Simulation summary

When rhombohedral La<sub>8</sub>Ir<sub>3</sub>PtAu<sub>4</sub> (R-3m) is calculated with r²SCAN, the plasma frequency ω<sub>p</sub> is 3.37 eV, the root mean square (RMS) electron velocity on the Fermi surface is 4.68 ×10⁵ m/s, the electrical resistivity times electron MFP is 22.4 ×10⁻¹⁶ Ω m², the smallest principal plasma frequency is 3.20 eV, the largest intraband plasma frequency is 3.70 eV and the product of resistivity and electron mean free path along the most favourable axis is 19.4 ×10⁻¹⁶ Ω m². When a missing oxygen atom in tetragonal HfTiO<sub>4</sub> (I-4m2) (Wyckoff 4e, fractional coordinates (0, 0, 0.21), defect formation energy minimized over allowed chemical potentials) is calculated with r²SCAN with HSE06 band edges (remark: further charges may be stable; By its imaginary polar vibration the perfect crystal would distort at 0 K, and these numbers are for the undistorted form), the defect formation energy E^f for a mid-gap Fermi level is -1.89 eV.